- Sr7Zr(BO3)6 (space group R-3, no. 148), Nb dopant on a Zr site: HSE06 E(0/+1) - E_VBM 3.15 eV, E_CBM - E(0/+1) 2.71 eV, E(-1/0) - E_VBM 4.26 eV, E_CBM - E(-1/0) 1.60 eV, E(-2/-1) - E_VBM 5.22 eV, E_CBM - E(-2/-1) 0.64 eV
- NaCl-type MgSe, As dopant on a Se site: DD-RSH-CAM E(+1/+3) - E_VBM 0.72 eV, E_CBM - E(+1/+3) 2.37 eV, E(0/+1) - E_VBM 0.92 eV, E_CBM - E(0/+1) 2.17 eV, E(-1/0) - E_VBM 1.18 eV, E_CBM - E(-1/0) 1.91 eV
- Cu2In2TeS3 (space group C2), Mg on Cu's site: r2SCAN with HSE06 band edges E(0/+1) - E_VBM 1.03 eV, E_CBM - E(0/+1) 0.01 eV
- Na2HfSi2O7 (space group P-1, no. 2), Nb dopant on a Hf site: r2SCAN with HSE06 band edges E(-1/0) - E_VBM 5.32 eV
- InTe (space group R3m, no. 160), vacancy on the Te sublattice, site 3a: 0 0 0.49: r2SCAN+rVV10 with HSE06 band edges (remark: further charges may be stable) E(-2/0) - E_VBM 0.57 eV, E_CBM - E(-2/0) 0.44 eV
- BaTa2O6 (space group P-31m), O vacancy: HSE06 (remark: further charges may be stable) E(0/+2) - E_VBM 3.84 eV, E_CBM - E(0/+2) 2.09 eV, E(-1/0) - E_VBM 4.97 eV, E_CBM - E(-1/0) 0.96 eV, E(-2/-1) - E_VBM 5.50 eV, E_CBM - E(-2/-1) 0.44 eV
- AlSnSbO6 (space group P-31c, no. 163), Si dopant on a Sb site: r2SCAN with HSE06 band edges (remark: further charges may be stable) E(-1/0) - E_VBM 1.68 eV, E_CBM - E(-1/0) 1.88 eV
- SrMoO4 (space group P2_1/c, no. 14), vacancy on the O sublattice, Wyckoff 4e, x = 0.12, y = 0.65, z = 0.61: r2SCAN with HSE06 band edges E(+1/+2) - E_VBM 3.95 eV, E_CBM - E(+1/+2) 1.79 eV, E(0/+1) - E_VBM 4.09 eV, E_CBM - E(0/+1) 1.65 eV, E(-1/0) - E_VBM 5.27 eV, E_CBM - E(-1/0) 0.48 eV
- wurtzite ZnO (space group P6_3mc, no. 186), Co dopant on a Zn site: r2SCAN with HSE06 band edges (remark: further charges may be stable) E(0/+1) - E_VBM 1.44 eV, E_CBM - E(0/+1) 1.09 eV
- ZnGaON (space group Pca2_1, no. 29), C dopant on an O site: HSE06 E(+2/+3) - E_VBM 0.72 eV, E_CBM - E(+2/+3) 1.96 eV, E(+1/+2) - E_VBM 0.78 eV, E_CBM - E(+1/+2) 1.89 eV, E(0/+1) - E_VBM 0.80 eV, E_CBM - E(0/+1) 1.88 eV
- KBi2CuS4 (space group Cmc2_1, no. 36), Mg dopant on a Cu site: HSE06 E(0/+1) - E_VBM 1.50 eV, E_CBM - E(0/+1) 0.00 eV
- ZrGeO4 (space group I41/a), Sb on Ge's site: HSE06 E(-1/+1) - E_VBM 4.17 eV, E_CBM - E(-1/+1) 1.60 eV
- two-layer pseudowollastonite (CaSiO3) (space group C2/c), O vacancy, site 8f at 0.23 0.4 0.39: r2SCAN with HSE06 band edges (remark: further charges may be stable) E(0/+1) - E_VBM 3.05 eV, E_CBM - E(0/+1) 3.49 eV
- TbHo3S6 (space group P2_1/m, no. 11), Mg dopant on a Tb site: HSE06 (remark: 4f levels left out) E(-1/+1) - E_VBM 0.46 eV, E_CBM - E(-1/+1) 1.44 eV
- Mg2Al4Si5O18 (space group Cccm), Li on Mg's site: r2SCAN with HSE06 band edges (remark: further charges may be stable) E(-1/0) - E_VBM 1.86 eV, E_CBM - E(-1/0) 4.86 eV
- Ga7AlSb8 (space group F-43m, no. 216), Sb-on-Al antisite defect: r2SCAN+rVV10 with HSE06 band edges (remark: further charges may be stable) E(+1/+2) - E_VBM 0.34 eV, E_CBM - E(+1/+2) 0.58 eV, E(0/+1) - E_VBM 0.74 eV, E_CBM - E(0/+1) 0.19 eV
- RbBiCr4O14 (space group P2_1/c, no. 14), Bi-on-Rb antisite defect: r2SCAN with HSE06 band edges (remark: further charges may be stable) E(+1/+2) - E_VBM 2.21 eV, E_CBM - E(+1/+2) 1.21 eV
- Cu2B2SeS3 (space group C2, no. 5), Be dopant on a B site: r2SCAN with HSE06 band edges E(-1/0) - E_VBM 0.09 eV, E_CBM - E(-1/0) 2.48 eV
- Zn3In2Se6 (space group R3, no. 146), F dopant on a Se site, site multiplicity 9, Wyckoff letter b, coordinates 0.04, 0.37, 0.46: r2SCAN+rVV10 with HSE06 band edges E(-1/+1) - E_VBM 1.17 eV, E_CBM - E(-1/+1) 0.72 eV
- amorphous Al2SiO5, interstitial Na, mean over sites: r²SCAN (remark: the same calculation in HSE06 failed its lab check; a learned potential made the glass) E(0/+1) - E_VBM 4.36 eV
- gamma-WO3, S dopant on an O site, Wyckoff 4e, x = 0.22, y = 0.04, z = 0.51: HSE06 (remark: further charges may be stable) E(0/+4) - E_VBM 2.44 eV, E_CBM - E(0/+4) 0.46 eV
- c-BAs, defect pair of a vacancy on the As sublattice and a Be dopant on a B site: HSE06 (remark: Be_B–v_As(-1) can rearrange into a lower defect; Be_B–v_As can rearrange into a lower defect) E(-1/0) - E_VBM 1.09 eV, E_CBM - E(-1/0) 0.74 eV
- BiIn2Se4 (space group P4/nnc, no. 126), H interstitial defect: HSE06 E(0/+1) - E_VBM 1.44 eV, E_CBM - E(0/+1) 0.85 eV, E(-1/0) - E_VBM 1.70 eV, E_CBM - E(-1/0) 0.59 eV
- corundum (Al2O3), defect pair of a native O interstitial and a F dopant on an O site: PBE0 (remark: the host may rearrange around F_O–O_i(+2); the host may rearrange around F_O–O_i(+1)) E(+1/+2) - E_VBM 1.25 eV
- SrBiO2Br (space group Cmcm, no. 63), Br-on-O antisite defect: r2SCAN with HSE06 band edges (remark: further charges may be stable) E(0/+1) - E_VBM 2.98 eV, E_CBM - E(0/+1) 1.28 eV, E(-1/0) - E_VBM 3.15 eV, E_CBM - E(-1/0) 1.10 eV
- SnTa2O6 (space group C2/c), Ti on Ta's site: r2SCAN with HSE06 band edges (remark: further charges may be stable) E(-2/-1) - E_VBM 2.48 eV, E_CBM - E(-2/-1) 0.55 eV
- AlAsO4 (space group P3_121, no. 152), Si dopant on an As site: r2SCAN with HSE06 band edges (remark: further charges may be stable) E(-1/0) - E_VBM 2.84 eV, E_CBM - E(-1/0) 3.44 eV
- amorphous Ti33.33O66.67, Cd dopant on a Ti site, mean of the individual site values: r²SCAN (remark: the same calculation in HSE06 failed its lab check; a learned potential made the glass) E(-1/0) - E_VBM 1.60 eV, E(-2/-1) - E_VBM 0.60 eV, E(-2/0) - E_VBM 1.10 eV
- Zn2AlO2N (space group Cmc2_1, no. 36), vacancy on the O sublattice: HSE06 (remark: further charges may be stable) E(0/+2) - E_VBM 1.52 eV, E_CBM - E(0/+2) 1.79 eV
- rutile GeO2 (space group P42/mnm), Sb on Ge's site next to a vacancy of Ge: r²SCAN (remark: the host may rearrange around Sb_Ge–v_Ge(+1); the host may rearrange around Sb_Ge–v_Ge(0)) E(0/+1) - E_VBM 0.31 eV
- CaGa2As2 (space group R-3m, no. 166), O dopant on an As site: r2SCAN with HSE06 band edges E(-1/0) - E_VBM 0.01 eV, E_CBM - E(-1/0) 0.39 eV, E(-2/-1) - E_VBM 0.02 eV, E_CBM - E(-2/-1) 0.37 eV, E(-3/-2) - E_VBM 0.05 eV, E_CBM - E(-3/-2) 0.34 eV
- TlTaS3 (space group Pnma), W on Ta's site: r2SCAN with HSE06 band edges E(0/+1) - E_VBM 0.73 eV, E_CBM - E(0/+1) 0.36 eV